Calculated properties

In₂MgN₄Sn in Pc, no. 7
functional: r2SCAN+rVV10
magnetic moment: 0.00 μB/formula unit

NbWCo6 in Pmm2
functional: r²SCAN
remark: another spin order may be lower
magnetic moment: 6.09 μB/formula unit

B₈InNb₂SbSc₃ in P3m1, no. 156
functional: r²SCAN
net magnetic moment: 0.00 μB/formula unit

B₄CoFe₃Ni₄ in Amm2, no. 38
functional: GGA-PBEsol
remark: another spin order may be lower
net magnetic moment: 5.79 μB/formula unit

O₄PtTe in C2/c, no. 15
functional: r²SCAN
total magnetic moment per formula unit: 0.00 μB

GeS₅Sc₅ in C2/m, no. 12
functional: r²SCAN
net moment: 0.00 μB/formula unit

C₆NaSn₂Ta₇ in P3̄m1, no. 164
functional: r²SCAN
total magnetic moment: 0.00 μB/formula unit

AlLa₃ in Pmmn, no. 59
functional: r²SCAN
magnetic moment: 0.00 μB/formula unit

Fe₂N₃ in P3̄m1, no. 164
functional: GGA-PBEsol
remark: another spin order may be lower
net moment: 4.28 μB/formula unit

CaTeO₃ (calcium tellurite) in P6₃mc, no. 186
functional: GGA-PBE
net moment per formula unit: 0.00 μB

CaCl₆Cr in R3̄, no. 148
functional: HSE06
remark: another spin order may be lower
total magnetic moment: 2.0 μB per formula unit

AgLuPrZn in P4mm, no. 99
functional: r²SCAN
remark: doubtful; another spin order may be lower
magnetic moment: 2.67 μB per formula unit

Ru₂Te₃Y₄ in C2/m, no. 12
functional: r²SCAN
M_tot per f.u.: 0.00 Bohr magnetons

RuCu3Si3 in P21/m
functional: r²SCAN
net magnetic moment: 0.00 μB/formula unit

Na2CuFeO4 in P2/m
functional: r2SCAN+U
net magnetic moment: 0.00 μB per formula unit

AuBiS₂ in C2/c, no. 15
functional: r²SCAN
total magnetic moment per formula unit: 0.00 μB